When Na<sub>3</sub>PuV<sub>2</sub>S<sub>6</sub> [C2/m, #12] is calculated with DFT-r2SCAN, the saturation magnetisation μ_0M_s is 0.45 T.

We ran DFT-r2SCAN on CdZnS<sub>2</sub> [P-4m2, #115] and found that its crystallographic density D<sub>x</sub> is 4.51 g/cm³, its energy above the convex hull of competing phases is 19 meV/atom and its E<sub>coh</sub> per atom is 2.98 eV atom⁻¹.

We ran DFT (LDA) on Cs<sub>2</sub>AgBiBr<sub>6</sub> [Fm-3m, #225] and found that its electron effective mass m* is 0.27 m₀.

When electron transport in CaZr<sub>4</sub>O<sub>9</sub> [C2/m, #12] is calculated with HSE06 + SOC, the (PF/τ)_max (300 K) is 4.5 ×10¹⁰ W/(m K² s), the (PF/τ)_max (600 K) is 9.1 ×10¹⁰ W/(m K² s) and the (PF/τ)_max (900 K) is 13 ×10¹⁰ W/(m K² s).

When scheelite-type KTcO4 [I41/a] is calculated with DFT-r2SCAN, the valence-band separation E<sub>v1</sub> − E<sub>v2</sub> is 0.00 eV.

We ran DFT-r2SCAN on ZrNi<sub>2</sub>Ag<sub>3</sub> [P6/mmm, #191] (on the lattice of ZrNi2Zn3) and found that its lowest Γ-point phonon frequency excluding acoustic modes (imaginary reported as negative) is -116.7 cm-1.

When Fe<sub>2</sub>IrPd [P4/mmm, #123] is calculated with DFT-r2SCAN, the partial DOS of Fe 3d states at E<sub>F</sub> per eV and Fe atom is 0.74, the partial DOS of Ir 5d states at E<sub>F</sub> per eV and Ir atom is 0.43 and the partial DOS of Pd 4d states at E<sub>F</sub> per eV and Pd atom is 0.27.

We ran DFT-r2SCAN on Fe<sub>6</sub>Ge<sub>5</sub> [C2/m, #12] and found that its crystallographic density D<sub>x</sub> is 8.00 g/cm³, its energy above the convex hull of competing phases is 103 meV/atom, its E<sub>coh</sub> per atom is 4.26 eV atom⁻¹ and its total DOS at the Fermi energy is 0.42 per eV per atom.